First-principles data

At the r2SCAN meta-GGA level, Ac2HfN2S2 (I4/mmm) shows a volume of the conventional unit cell (Z = 2) of 282.1 Å³.
According to HSE06 hybrid DFT, BaO3P (R3m) has a unit cell volume (hexagonal axes, 30 atoms) of 766.8 Å³.